## V₃CuAg (Cmcm)
PBEsol results
longitudinal sound speed in the polycrystalline material: 5.574 km/s
transverse wave speed cT in a polycrystalline solid: 2.648 km/s
Debye temperature (elastic): 373.0 K

## Ga₆Al₄AsN₃P₆ (C2)
PET-OMAD-S (machine-learned potential) results
longitudinal sound speed in the polycrystalline material: 6.517 km/s
transverse wave speed cT in a polycrystalline solid: 3.637 km/s
Debye temperature (elastic): 467.8 K

## Fe₂Co₂Si (R3̄m)
r2SCAN results
longitudinal sound speed in the polycrystalline material: 6.685 km/s
transverse wave speed cT in a polycrystalline solid: 3.719 km/s
Debye temperature (elastic): 553.7 K

## Al₃GaN₄ (P4̄3m)
PBEsol results
longitudinal sound speed in the polycrystalline material: 9.381 km/s
transverse wave speed cT in a polycrystalline solid: 5.371 km/s
Debye temperature (elastic): 806.3 K

## TaNi3 (Pm-3m), on the lattice of TaRh3
PET-OMat-S (machine-learned potential) results
longitudinal sound speed in the polycrystalline material: 3.421 km/s
transverse wave speed cT in a polycrystalline solid: 1.629 km/s
Debye temperature (elastic): 222.5 K

## Na₉NTe₃ (Pm3̄m)
PET-OMat-S (machine-learned potential) results
longitudinal sound speed in the polycrystalline material: 3.772 km/s
transverse wave speed cT in a polycrystalline solid: 2.186 km/s
Debye temperature (elastic): 243.0 K

## Mn₂FeNi (I4̄m2)
PBEsol results
remark: doubtful
longitudinal sound speed in the polycrystalline material: 6.373 km/s
transverse wave speed cT in a polycrystalline solid: 3.838 km/s
Debye temperature (elastic): 573.2 K

## Y₂Ir₂Zn (Immm)
PBEsol results
longitudinal sound speed in the polycrystalline material: 4.235 km/s
transverse wave speed cT in a polycrystalline solid: 2.035 km/s
Debye temperature (elastic): 253.2 K

## RbFeSe₂ (I4̄m2)
r2SCAN results
remark: not the ground state; doubtful: it relaxed to a cell whose proportions differ from the given one's by over 8%
longitudinal sound speed in the polycrystalline material: 3.489 km/s
transverse wave speed cT in a polycrystalline solid: 1.911 km/s
Debye temperature (elastic): 208.6 K

## InGa3Sb3As (Pm)
PBEsol results
longitudinal sound speed in the polycrystalline material: 4.011 km/s
transverse wave speed cT in a polycrystalline solid: 2.264 km/s
Debye temperature (elastic): 245.8 K

## SrCa₃Po₄ (Pm3̄m)
PET-MAD-S 1.6 (machine-learned potential) results
longitudinal sound speed in the polycrystalline material: 3.379 km/s
transverse wave speed cT in a polycrystalline solid: 1.996 km/s
Debye temperature (elastic): 199.7 K

## InGa4As4P (Imm2)
PBEsol results
longitudinal sound speed in the polycrystalline material: 4.845 km/s
transverse wave speed cT in a polycrystalline solid: 2.773 km/s
Debye temperature (elastic): 321.9 K